Computed values

Formula  Space group  Functional  Result
MnFePtNi3  No. 99  GGA-PBEsol  unit-cell volume (Z = 1) 71.03 Å³
Rb2Au6Se3S  Cm  optPBE-vdW  unit-cell volume 718.8 Å³; number of atoms in the cell 24; volume per atom 29.95 Å³
NpMo2O6  No. 136  r²SCAN+U  unit-cell volume (18 atoms) 229.3 Å³; volume per atom 12.74 Å³
RbTaF6 (rubidium hexafluorotantalate)  No. 225  PET-MAD-S 1.6+D3(BJ) (machine-learned potential)  unit-cell volume (Z = 4) 827.2 Å³
Rh2CuAl  P2/m  OFR2  unit-cell volume (Z = 1) 52.45 Å³
B2 TiPd  Pm-3m  GGA-PBEsol  unit-cell volume (Z = 1) 30.73 Å³
Cu2ClF  No. 123  GGA-PBEsol  unit-cell volume (Z = 1) 53.67 Å³
C6H10S  No. 15  r²SCAN+rVV10  unit-cell volume (68 atoms) 642.6 Å³